Computed values

At the HSE06 level, Zr₄O [Pm3̄m, cubic] shows a volume of the conventional unit cell (5 atoms) of 93.64 Å³ and a volume per atom of 18.73 Å³.
According to HISS, LuGeS [P4/nmm] has a unit-cell volume (Z = 2) of 118.4 Å³.